DFT results

Q: What does r²SCAN give for Ir with Sn in solid solution (800 K)?
A: The free energy of segregation to grain boundaries is -0.767 eV, the segregation energy at the deepest site is -1.068 eV and the volume added per dissolved atom is 4.840 Å³.

Task: estimate the r²SCAN result for Al with Se in solid solution (500 K).
Answer: free energy of segregation to grain boundaries -0.844 eV, segregation energy at the deepest site -1.22 eV and volume added per dissolved atom 5.96 Å³

Task: estimate the r²SCAN result for Rh in Ta at 400 K.
Answer: free energy of segregation to grain boundaries -0.335 eV, segregation energy at the deepest site -0.275 eV and volume added per dissolved atom -5.651 Å³